Computed values

In0.104Ga0.896Se in R3m, random alloy / r²SCAN+rVV10 / formation enthalpy -0.67 eV per atom
CuGdO$_2$ in P6$_3$/mmc / r²SCAN / paramagnetic Curie temperature θ$_p$ -25 K
B$_3$N$_3$H$_{12}$ in Pbcm / r²SCAN+rVV10 / hole effective mass along the a axis 2.1 m_0 / m$_h$* (∥ c) 2.4 m_0 / b-axis hole effective mass 4.6 m_0
In2PaI4Cl2 in C2/m / r²SCAN+rVV10 shifted to the HSE06 gap / long-wavelength refractive index 2.07 / ε$_{inf}$ 4.27 / RI at 589 nm 2.13 / long-wavelength birefringence 0.071 / 589 nm birefringence 0.085 / Abbe coefficient 22
amorphous 67.5SiO$_2$–23.8B$_2$O$_3$–8.6Al$_2$O$_3$ (mol%) / r²SCAN+rVV10 (remark: a learned potential made the glass) / mass density ρ$_m$ 2.205 g/cm³ / elastic modulus (E) 57.7 GPa / average cation CN 3.67 / mean bond distance 1.565 Å / per-atom formation energy -2.84 eV per atom
Sn(100) on Ta$_2$O$_5$(111), fit 3 / r²SCAN+rVV10 / shortest film–substrate distance 2.15 Å / interface dipole -0.295 eV
(100)-oriented Y$_3$RbF$_{10}$ surface in Fm$\bar{3}$m, top layer Y, then a half-occupied layer of Rb and 4 F / r²SCAN / displacement of surface yttrium atoms away from the middle of the slab -1.11 Å
Pt$_2$PuSi$_2$ in P4/nmm, (001) plane strained biaxially by +0.5% / PBEsol (remark: not the ground state) / magnetization M 1.07 μB per atom